{"formula": "BaCaHf₂O₆", "sg": "No. 25", "xc": "mBJ", "mean electron effective mass [electron masses]": 0.75}
{"formula": "Cs₂SrH₄", "sg": "No. 139", "xc": "r²SCAN+rVV10", "mean electron effective mass [electron masses]": 0.72}
{"formula": "K₂Tl₃InBr₆", "sg": "No. 12", "xc": "r²SCAN+rVV10", "mean electron effective mass [electron masses]": 0.42}
{"formula": "Rb₃BaMg₂Cl₉", "sg": "No. 164", "xc": "r²SCAN+rVV10", "mean electron effective mass [electron masses]": 0.54}
{"formula": "RbKPdH₂", "sg": "No. 107", "xc": "DFT-r2SCAN", "mean electron effective mass [electron masses]": 0.38}
{"formula": "double perovskite Ca₂NiWO₆", "xc": "r²SCAN+U", "mean electron effective mass [electron masses]": 3.40}
{"formula": "Rb₂CoI₄", "sg": "No. 11", "xc": "r²SCAN+U+rVV10", "mean electron effective mass [electron masses]": 29.00}
{"formula": "Ba2Sr(PO4)2", "sg": "R-3m", "xc": "DFT-r2SCAN", "mean electron effective mass [electron masses]": 1.20}
{"formula": "Bi₃InS₆", "sg": "No. 160", "xc": "rVV10", "mean electron effective mass [electron masses]": 0.21}
{"formula": "NiFeCl₅", "sg": "No. 15", "xc": "r²SCAN+U+rVV10", "mean electron effective mass [electron masses]": 3.80}
{"formula": "CSe₂", "sg": "No. 167", "xc": "r²SCAN+rVV10", "mean electron effective mass [electron masses]": 2.06}
{"formula": "In₃N₂P", "sg": "No. 36", "xc": "DFT-HSE06", "mean electron effective mass [electron masses]": 0.08}
{"formula": "Na4Au2BiAs", "sg": "Amm2", "xc": "DFT-r2SCAN", "mean electron effective mass [electron masses]": 0.20}
{"formula": "Ba2ZrTiN4", "sg": "P4mm", "xc": "DFT-r2SCAN", "mean electron effective mass [electron masses]": 0.36}
{"formula": "Sr₃FeNb₂O₉", "sg": "No. 2", "xc": "r²SCAN+U", "mean electron effective mass [electron masses]": 1.10}
{"formula": "CaGeTe₂", "sg": "No. 123", "xc": "r²SCAN+rVV10", "mean electron effective mass [electron masses]": 0.12}
{"formula": "LiBaAlP₂", "sg": "No. 12", "xc": "DFT-r2SCAN", "mean electron effective mass [electron masses]": 0.41}
{"formula": "Ca4As2BrI", "sg": "R-3m", "xc": "DFT-r2SCAN", "mean electron effective mass [electron masses]": 0.46}
{"formula": "CuHg₂AlTe₄", "sg": "No. 82", "xc": "DFT-HSE06", "mean electron effective mass [electron masses]": 0.07}
{"formula": "MnSeSN₃Cl₂", "sg": "No. 2", "xc": "r²SCAN+rVV10", "remark": "doubtful", "mean electron effective mass [electron masses]": 2.63}
{"formula": "Ga4Se3S", "sg": "Cm", "case": "+0.75% shear strain between [010] and [100]", "xc": "r²SCAN+D3(BJ)", "remark": "doubtful", "mean electron effective mass [electron masses]": 0.39}
{"formula": "BaCaZn₂Bi₂H₂", "sg": "No. 6", "case": "1/1 superlattice", "xc": "DFT-PBEsol", "mean electron effective mass [electron masses]": 0.04}
{"formula": "Ag₃RhF₆", "sg": "No. 69", "xc": "DFT-r2SCAN", "mean electron effective mass [electron masses]": 0.62}
{"formula": "RbKFe₂Cl₈", "sg": "No. 12", "xc": "r²SCAN+U+rVV10", "mean electron effective mass [electron masses]": 46.00}